Computed values

compound  symmetry  functional  result
L21 ScAu2In  -  r²SCAN  DOS(EF) (with SOC) 0.44 per eV per atom
CsRbPaO4  I4mm  r²SCAN  DOS(EF) (with SOC) 0.52 per eV per atom
Tl2SbSe3  C2/m  r²SCAN+rVV10  DOS(EF) (with SOC) 0.03 per eV per atom
Ba6CuAu  P-31c  r²SCAN  DOS(EF) (with SOC) 0.74 per eV per atom
Pu2Rh2In  P4/mbm  r²SCAN  DOS(EF) (with SOC) 1.63 per eV per atom
LaPtAl2  Cmcm  r²SCAN  DOS(EF) (with SOC) 0.39 per eV per atom; SOC-corrected cohesive energy 5.06 eV atom⁻¹
MnCoRhSb  F-43m  r²SCAN  DOS(EF) (with SOC) 0.19 per eV per atom
Ti5Sn2  C2/m  r²SCAN  DOS(EF) (with SOC) 0.73 per eV per atom
HfZr6Zn5  Immm  r²SCAN  DOS(EF) (with SOC) 0.72 per eV per atom; SOC-corrected cohesive energy 4.11 eV atom⁻¹
Ti2MnCoPt2Al2  P-4m2  r²SCAN  DOS(EF) (with SOC) 0.14 per eV per atom; SOC-corrected cohesive energy 5.12 eV atom⁻¹
Y2AgSn  Amm2  r²SCAN  DOS(EF) (with SOC) 0.50 per eV per atom
RhCuAuZn  Pmmm  r²SCAN  DOS(EF) (with SOC) 0.55 per eV per atom
Hf3TiN  C2/m  r²SCAN  DOS(EF) (with SOC) 0.96 per eV per atom; SOC-corrected cohesive energy 6.28 eV atom⁻¹
Cu2PtF6  C2/c  r²SCAN+rVV10  DOS(EF) (with SOC) 0.37 per eV per atom; SOC-corrected cohesive energy 3.71 eV atom⁻¹
Y2Zn2Sn  Cmmm  r²SCAN  DOS(EF) (with SOC) 0.67 per eV per atom
Ta5Nb5Si6  Cm  r²SCAN  DOS(EF) (with SOC) 0.44 per eV per atom; SOC-corrected cohesive energy 6.74 eV atom⁻¹
Hf3CN2  P-3m1  r²SCAN  DOS(EF) (with SOC) 0.27 per eV per atom; SOC-corrected cohesive energy 7.54 eV atom⁻¹
YTaCo  P4/nmm  r²SCAN  DOS(EF) (with SOC) 0.82 per eV per atom; SOC-corrected cohesive energy 5.51 eV atom⁻¹
Ca2Ag3Sn  Fmmm  r²SCAN  DOS(EF) (with SOC) 0.32 per eV per atom
Ta2VPd9  P4/mmm  r²SCAN  DOS(EF) (with SOC) 0.23 per eV per atom
Sr2CuAuP2  P-6m2  r²SCAN  DOS(EF) (with SOC) 0.09 per eV per atom
Y3Ir2PtIn3  P-62m  r²SCAN  DOS(EF) (with SOC) 0.58 per eV per atom
HfFe2Si2  Pbcm  r²SCAN  DOS(EF) (with SOC) 0.48 per eV per atom; SOC-corrected cohesive energy 5.44 eV atom⁻¹
Y2Sb2O  C2/m  r²SCAN+rVV10  DOS(EF) (with SOC) 0.18 per eV per atom
RaHg5  P6/mmm  r²SCAN  DOS(EF) (with SOC) 0.38 per eV per atom
CoIrGa2  P4/mmm  r²SCAN  DOS(EF) (with SOC) 0.21 per eV per atom
Cu2HgGeTeSe3  Cm  r²SCAN+rVV10  DOS(EF) (with SOC) 0.013 per eV per atom
Mg3Ir2PdIn3  P-62m  r²SCAN  DOS(EF) (with SOC) 0.38 per eV per atom
La5HgTe4  I4/m  r²SCAN+rVV10  DOS(EF) (with SOC) 0.48 per eV per atom
La3RhAu2  C2/m  r²SCAN  DOS(EF) (with SOC) 0.56 per eV per atom
CrFeIr6  P4/mmm  r²SCAN  DOS(EF) (with SOC) 0.82 per eV per atom; SOC-corrected cohesive energy 5.97 eV atom⁻¹
LaSn3S6  P21/m  r²SCAN+rVV10  DOS(EF) (with SOC) 0.39 per eV per atom